Simulation summary

tetragonal AgIn3As2Se2 in P-4m2 by PBEsol -> min. optical phonon freq. at Γ (imag. as negative) 30.01 cm^-1, isotropically averaged linear thermal expansion coefficient (TEC) at 300 K 4.195 ppm/K, mode-averaged Grüneisen parameter at T = 300 K 0.480, constant-pressure heat capacity at 300 K 191.76 J/(mol K), S at 298.15 K 332.80 J/(mol K)
tetragonal Y4Pd3Ga16 in P4/mmm by r2SCAN -> E_hull 0.0 meV per atom, atomization energy per atom 3.83 eV per atom, total DOS at the Fermi energy 0.22 per eV per atom, band-structure Sommerfeld coefficient γ_band 12.0 mJ/(mol K²), theoretical density 7.09 g/cm³
orthorhombic Sc3Au4Ga4 in Immm by r2SCAN -> E_hull 46 meV per atom, atomization energy per atom 4.04 eV per atom, total DOS at the Fermi energy 0.42 per eV per atom, band-structure Sommerfeld coefficient γ_band 10.9 mJ/(mol K²), theoretical density 10 g/cm³, SOC-corrected formation energy -0.680 eV per atom
orthorhombic HfBi in Pmmn by r²SCAN+rVV10 -> E_hull 30 meV per atom, atomization energy per atom 4.87 eV per atom, total DOS at the Fermi energy 0.38 per eV per atom, band-structure Sommerfeld coefficient γ_band 1.80 mJ/(mol K²), theoretical density 11.98 g/cm³, SOC-corrected formation energy -0.249 eV per atom
Sc4AsSe4 in I4/m by r2SCAN -> E_hull 78 meV per atom, atomization energy per atom 5.04 eV per atom, total DOS at the Fermi energy 0.30 per eV per atom, band-structure Sommerfeld coefficient γ_band 6.48 mJ/(mol K²), theoretical density 4.69 g/cm³
ZrTiPt2Pd4 in P4/mmm by PBEsol+DMFT -> linear specific heat coefficient γ 6.000 mJ/(mol K²)
hexagonal La2CoSi3 in P6/mmm by r2SCAN -> E_hull 0.0 meV per atom, atomization energy per atom 5.17 eV per atom, total DOS at the Fermi energy 0.51 per eV per atom, band-structure Sommerfeld coefficient γ_band 7.14 mJ/(mol K²), theoretical density 5.53 g/cm³
tetragonal YV2Al4(101) in I4/mmm, d_slab = 8.2 Å by PBEsol+DMFT -> linear specific heat coefficient γ 27.251 mJ/(mol K²)
trigonal Cu3AmS3 in P-31m by r2SCAN -> E_hull 0.0 meV per atom, atomization energy per atom 4.15 eV per atom, total DOS at the Fermi energy 0.51 per eV per atom, band-structure Sommerfeld coefficient γ_band 8.47 mJ/(mol K²), theoretical density 6.97 g/cm³, SOC-corrected formation energy -0.901 eV per atom
ZrIrIn2 in Cmcm by r2SCAN -> E_hull 93 meV per atom, atomization energy per atom 4.89 eV per atom, total DOS at the Fermi energy 0.22 per eV per atom, band-structure Sommerfeld coefficient γ_band 2.12 mJ/(mol K²), theoretical density 10.44 g/cm³, SOC-corrected formation energy -0.479 eV per atom
tetragonal Zr2FeIr2CoAl2 in P-4m2, keeping the Ti2FeIr2CoAl2 lattice by PBEsol+DMFT -> linear specific heat coefficient γ 14.088 mJ/(mol K²)
monoclinic Mg2Rh3In5 in C2/c by r2SCAN -> E_hull 90 meV per atom, atomization energy per atom 3.55 eV per atom, total DOS at the Fermi energy 0.28 per eV per atom, band-structure Sommerfeld coefficient γ_band 6.7 mJ/(mol K²), theoretical density 7.86 g/cm³